Compound; Symmetry; System; Theory; Remark; Result
CaPdCl5; C2/c; -; r2SCAN; -; volume 25.6 Å³/atom
Ti6PdAu; Pm-3; -; r2SCAN; -; "states at the Fermi level per eV per atom of its element (Ti 3d) 0.90; states at the Fermi level per eV per atom of its element (Pd 4d) 0.16; states at the Fermi level per eV per atom of its element (Au 5d) 0.074"
Li6Ho(BO3)3; P2_1/c; point defect Be(B), 4e site (0.41, 0.64, 0.34); r²SCAN with HSE06 band edges; -; "zero phonon line (electron capture at charge 0) 5.32 eV; relaxation energy (electron capture at charge 0) 1.50 eV; mean phonon energy (electron capture at charge 0) 79 meV; lower bound on the Huang Rhys factor (electron capture at charge 0) 19.0; classical barrier to nonradiative capture (electron capture at charge 0) 2.45 eV; emission peak if radiative (electron capture at charge 0) 3.83 eV"
Au2Ag3Zn6; -; film with its surfaces parallel to the (001) planes, approximately 10 Å thick, indexed in the ordered unit cell, with Cu on the outermost Au sites; HSE06; -; work function 4.31 eV
Ba4TiAs4; P4_2/nmc; -; HSE06; -; "calculated least direct gap 1.29 eV; calculated band gap with spin-orbit coupling 1.14 eV"
InGa2P2Sb; Imm2; -0.75% [010] uniaxial strain; PET-OMAD-S (machine-learned potential); -; lowest optical phonon at the zone centre (negative if imaginary) 50.90 cm⁻¹
Fe2Rh4ZnGa; P4/mmm; -; r2SCAN; -; states at the Fermi level 0.10 per eV per atom
GaN(000-1)–Ti4P3 interface; -; -; r²SCAN with HSE06 band edges; this method failed its lab check; "electron barrier 1.13 eV; hole barrier 2.02 eV"
Zr10Ga6C; P-31m; -; r2SCAN; -; "states at the Fermi level per eV per atom of its element (Zr 4d) 1.04; states at the Fermi level per eV per atom of its element (Ga 4s) 0.016; states at the Fermi level per eV per atom of its element (Ga 4p) 0.26; states at the Fermi level per eV per atom of its element (C 2p) 0.16"
PtP2(100) [Pa-3]/InGaAs2(001) [P-4m2] [zincblende (100)] heterostructure; -; -; r²SCAN+rVV10 with HSE06 band edges; -; "valence offset (film less substrate) 0.114 eV; conduction offset (film less substrate) 1.31 eV"
orthorhombic chromium vanadate; -; -; r²SCAN+U; -; "electrons per atom (filled shells, Cr 3d) 4.0; band centre from the valence band top (filled shells, Cr 3d) -2.17 eV; electrons per atom (filled shells, V 3d) 2.9; band centre from the valence band top (filled shells, V 3d) -3.88 eV; electrons per atom (filled shells, O 2p) 4.8; band centre from the valence band top (filled shells, O 2p) -3.17 eV"
AlB2N3; P3m1; -1% equibiaxial strain in (11-20); PBEsol; without LO-TO splitting; top optical phonon 1184 cm-1